Computed values

TaGe (Fm-3m, #225) was studied in DFT (r2SCAN), where its volume of the conventional unit cell (8 atoms) equals 143.6 Å³ and its volume per atom equals 17.95 Å³.

InBSb2 (P3m1, #156) was studied in PET-OMat-S (machine-learned potential), where its conventional cell volume equals 103.6 Å³ and its number of atoms in the cell equals 4.

Tl2Sb2OF10 (P2/c, #13) was studied in DFT (r2SCAN), where its volume of the unit cell equals 484.2 Å³, its number of atoms in the cell equals 30 and its volume per atom equals 16.14 Å³.

Within DFT (r2SCAN), Zr6CN2 (P-31m, #162) is found to have a unit-cell volume (Z = 1) of 150.0 Å³.

Within DFT (PBE), SiSn (Pm-3m, #221) is found to have a volume of the conventional unit cell (2 atoms) of 43.09 Å³ and a volume per atom of 21.55 Å³.

Within DFT (PBEsol), CrFePd3Pt3 (Amm2, #38) is found to have a conventional cell volume of 227.3 Å³ and a number of formula units Z of 2.

Within PET-OMat-S (machine-learned potential), HfTiGeSi3 (C2, #5) is found to have a cell volume of 188.6 Å³ and a number of formula units Z of 2.

Within DFT (r2SCAN), HfZr2C3 (Immm, #71) is found to have a cell volume of 154.4 Å³ and a number of formula units Z of 2.